[DFT (r2SCAN)] CuAg2Zn8 (C2/m): PDOS(E_F) of copper 3d orbitals per eV per atom of Cu = 0.065, PDOS(E_F) of silver 4d orbitals per eV per atom of Ag = 0.027, PDOS(E_F) of zinc 3d orbitals per eV per atom of Zn = 0.005